Simulation summary

- tetragonal Au2CaO4 [I41/a, no. 88]: DFT-HSE06 calculated minimum direct energy gap 3.45 eV, calculated density 9.07 g/cc, energy relative to the most stable decomposition products -156 meV atom⁻¹
- tetragonal Zn2La2Ca [P4/mbm, no. 127]: DFT-r2SCAN bulk modulus K 37 GPa
- monoclinic U2CeRb3Se6 [C2/m, no. 12]: r²SCAN+rVV10 E_f -1.75 eV atom⁻¹
- rhombohedral IrTe2Cl [R3m, no. 160]: r²SCAN+rVV10 energy separation ΔE to the next valence band 0.00 eV
- cubic GaP (110)/cubic SiGe (110) heterojunction: DFT-HSE06 (remark: not checked against measurements) VBO (GaP relative to SiGe) -0.84 eV, CBO (GaP relative to SiGe) 0.36 eV
- monoclinic AuIrBa4 [C2/c, no. 15]: r²SCAN+rVV10 layer exfoliation energy 33.5 meV/Å², energy of exfoliation 165 meV atom⁻¹, E_exf (lower-energy stacking) 33.8 meV/Å², density of states D(EF) of the free-standing layer 0.72 per eV per atom, work function of the layer 2.44 eV
- hexagonal GaRhHf(11-21) surface [P-62m, no. 189]: the study of adsorption in HSE06+D4 (starting from r²SCAN's structures) (remark: on one of two sides that nearly tie) hydrogen adsorption energy E_ads at the HSE06-D4 level -0.83 eV
- triclinic C30H34 [P-1, no. 2]: r²SCAN+rVV10 electron effective mass 2.80 m_e
- tetragonal Pt4RhNi4 [I4/mmm, no. 139]: r²SCAN + spin-orbit coupling magnetic anisotropy energy density -3.65 MJ/m³, E_MCA -0.54 meV per magnetic atom, spin part of the magnetisation 0.62 T
- tetragonal TlFr4Br5 [I4, no. 79]: DFT-PBEsol average volume per atom 46.5 A^3/atom
- BaCu(SeO3)2 [P21/c]: r²SCAN+U modulus of the copper nuclear quadrupole coupling e²Qq/h 79.5 MHz, highest zero-field quadrupole resonance frequency of the Cu nuclei 39.8 MHz
- angelellite (Fe4O11As2): r²SCAN+U and HSE06 max. polar LO freq. 939 cm⁻¹
- monoclinic Ca5SrP3At3 [Cm, no. 8], 4.5 GPa: DFT-r2SCAN maximum distance from P to its first-shell neighbors 2.920 angstrom, ΔV/V -10.03 %
- Y3AlO6 [Cmc21], Al on Y's site, site 8b at 0.19 0.39 0.04: r²SCAN with HSE06 band edges (remark: further charges may be stable) E_ZPL (electron capture, initial charge +2) 5.13 eV, Franck–Condon relaxation energy on electron trapping by the +2 charge state 3.91 eV, average vibrational quantum for electron capture by a centre of charge +2 74 meV, S (Huang–Rhys, lower bound) for e⁻ capture at q = +2 53.0, classical activation energy for non-radiative electron capture by a centre of charge +2 0.10 eV
- Cd2Si2As3P [C2]: HSE06 + spin-orbit coupling intrinsic thermopower at 900 K -319 μV K⁻¹
- orthorhombic InY5 [Cmmm, no. 65]: DFT-r2SCAN bulk modulus K 45 GPa